First-principles data

ordered Hf0.25Zr0.75Al2 (R3m) by r²SCAN -> Drude plasma energy ħΩ_p 1.67 eV, v_F,rms 3.30 ×10⁵ m/s, bulk resistivity × electron mean free path 66.7 ×10⁻¹⁶ Ω m², smallest intraband plasma frequency 1.66 eV, ħω_p (max) 1.67 eV, best-axis ρλ 66.6 ×10⁻¹⁶ Ω m²
SrSbAsO6(11-20) surface (P312), 5.1 Å film by HSEsol -> calculated minimum direct band gap 4.483 eV